Calculations on Pr2Ni3Ge2Si3 [Ibam, No. 72] with GGA-PBE yield a cell volume V of 665.2 Å³ and a number of atoms in the cell of 40.

Calculations on Zr14N19 [Cmcm, No. 63] with r2SCAN meta-GGA yield a unit cell volume (Z = 4) of 1614 Å³ and a volume per atom of 12.23 Å³.

With r2SCAN meta-GGA, we obtain for Ga7B3 [P-1, No. 2] a volume of the conventional unit cell (80 atoms) of 1319 Å³.

Calculations on Sc2Au3P4 [R-3m, No. 166] with r2SCAN+rVV10 yield a cell volume V (hexagonal axes, 27 atoms) of 551.1 Å³.

With r2SCAN meta-GGA, we obtain for YIrSi [Pnma, No. 62] a volume of the unit cell of 214.9 Å³, a number of formula units Z of 4 and a volume per atom of 17.91 Å³.

With r2SCAN meta-GGA, we obtain for CaMgSi2P4 [I-4, No. 82] a unit cell volume of 340.0 Å³ and a number of atoms in the cell of 16.

Calculations on Al4CO4 [Cmc2_1, No. 36] with GGA-PBEsol yield a cell volume (Z = 4) of 449.4 Å³.

Calculations on ordered Sn0.5Ge0.5N [P2_1/c, No. 14] with GGA-PBE yield a cell volume (16 atoms) of 272.8 Å³.

With r2SCAN+rVV10, we obtain for CuIn2Te4 [C2/m] a unit cell volume of 415.0 Å³, a number of formula units Z of 2 and a volume per atom of 29.64 Å³.

Calculations on TiTaSe [P4/nmm] with r2SCAN+rVV10 yield a unit cell volume of 111.0 Å³ and a number of formula units Z of 2.

With SCAN+rVV10, we obtain for MgCd3Te4 [Amm2, No. 38] a conventional cell volume of 546.3 Å³ and a number of formula units Z of 2.

Calculations on rutile TiO2 [P42/mnm] with GGA-PBE yield a unit-cell volume of 63.84 Å³ and a number of atoms in the cell of 6.

Calculations on C3H5NSe2 [P-1, No. 2] with rVV10 yield a cell volume V (22 atoms) of 281.6 Å³ and a volume per atom of 12.80 Å³.

Calculations on Sn3SiGe2 [Imm2] with r2SCAN meta-GGA yield a volume of the unit cell (Z = 2) of 339.1 Å³ and a volume per atom of 28.26 Å³.

With r2SCAN meta-GGA, we obtain for PuZn2 [Fd-3m, No. 227] a volume of the unit cell (Z = 8) of 448.9 Å³.

Calculations on Mn3Pt5 [P4/mmm, No. 123] with r2SCAN meta-GGA (remark: not the ground state) yield a unit cell volume of 120.2 Å³, a number of atoms in the cell of 8 and a volume per atom of 15.03 Å³.